Formula; Space group; Theory; Result
Mo1 Na1 O3; P63/mmc; DFT (r2SCAN); "unit-cell volume 253.8 Å³; number of atoms in the cell 20"
Cu1 Ga2 Mn1 Rh2 Ti2; P-4m2; AM05; unit-cell volume (Z = 1) 106.6 Å³
U2Co2Al; Immm; DFT (r2SCAN); unit-cell volume (Z = 2) 169.2 Å³
HgMg3Se4; Amm2; DFT (LDA); "unit-cell volume 414.2 Å³; number of formula units Z 2"